Q: What does r²SCAN give for TiW3O8 (P2)?
A: The cell volume V is 130.9 Å³, the number of formula units Z is 1 and the volume per atom is 10.91 Å³.

Task: estimate the GGA-PBEsol result for Co4Ni4As3P (I4mm).
Answer: cell volume V 281.1 Å³, number of formula units Z 2 and volume per atom 11.71 Å³